Within r2SCAN+rVV10, a (210) slab of BaAg2Te2 (space group Pnma) is found to have a surface IP of 4.73 eV.

The S_Br defect (next to 2 Th) in a sheet of SrThBr6 (1/24 substitution) was studied in r²SCAN (remark: doubtful), where its IP equals 6.93 eV.

A (100) slab of alpha-manganese sulfide was studied in r2SCAN+rVV10, where its surface IP equals 5.04 eV.

A (01-12) slab of GaCr3HfSe8 (space group R3m) (outermost layer 3 Se, subsurface Cr2Se, from the bulk band edges) was studied in HSE, where its surface IP equals 6.16 eV.

Within r²SCAN, the (110) surface of MgGa2V3O8 (space group C2/m) (ending in V over Ga, from the bulk band edges) is found to have a surface IP of 4.27 eV.

Within r²SCAN, a (001) slab of barium cuprate (space group Cmcm) (outermost layer BaCuO2, subsurface BaCuO2, pattern: 1 of 2 that end so, from the bulk band edges) is found to have a surface IP of 3.60 eV.

The (11-20) surface of CaTa4O11 (space group P6322) (ending in 2 O over half a plane of O, 2 Ta, 2 O, Ta and 2 O, from the bulk band edges) was studied in r²SCAN, where its surface IP equals 8.14 eV.

Within r2SCAN+U, a (01-12) slab of barium nickel niobate (space group P-3m1) (outermost layer half a plane of O, subsurface Ba, from the bulk band edges) is found to have a surface IP of 5.63 eV.

A (110) slab of FeIn(AsO4)2 (space group I-4m2) (outermost layer 2 O, subsurface FeAs, from the bulk band edges) was studied in r2SCAN+U, where its surface IP equals 8.82 eV.

A (0001) slab of manganese bismuth telluride (space group R-3m) was studied in r2SCAN+rVV10, where its surface IP equals 5.04 eV.

A (10-10) slab of lead chlorophosphate (space group P63/m) (outermost layer Pb, subsurface 2 O, from the bulk band edges) was studied in HSE, where its surface IP equals 6.53 eV.

A (110) slab of barium nickel fluoride (space group Cmc21) (outermost layer F, subsurface Ni, from the bulk band edges) was studied in r2SCAN+U, where its surface IP equals 7.11 eV.